Computed values

r2SCAN meta-GGA gives In₂GaSn₃ (space group C2/m) a bare Drude plasma energy of 7.18 eV, a minimum Drude plasma frequency over polarization directions of 7.06 eV, a first (lowest) plasmon energy of 12.72 eV, a localised surface plasmon Q factor (−ε_1/ε_2) for 633 nm light of 2.6, a solar energy absorption of an opaque layer of 11 % and a fraction of daylight transmitted by a 10-nm-thick film of 16 %.

r2SCAN meta-GGA gives Hf₅TaRh₄ (space group P4/mmm) a bare Drude plasma energy of 4.77 eV, a minimum Drude plasma frequency over polarization directions of 2.22 eV, a first (lowest) plasmon energy of 12.75 eV, a localised surface plasmon Q factor (−ε_1/ε_2) for 633 nm light of 0.40, a solar energy absorption of an opaque layer of 38 % and a fraction of daylight transmitted by a 10-nm-thick film of 36 %.